Computed values

Q: What does r2SCAN meta-GGA give for tetragonal Ca5Pd3 in I4/mcm?
A: The electrons outside the atoms per formula unit is 0.06.

Q: What does r2SCAN meta-GGA give for rhombohedral Dy5Co2B6 in R-3m?
A: The electrons outside the atoms per formula unit is 0.42.

Task: estimate the r2SCAN meta-GGA result for monoclinic Rh2CuAl8 in C2/m.
Answer: electrons outside the atoms per formula unit 0.34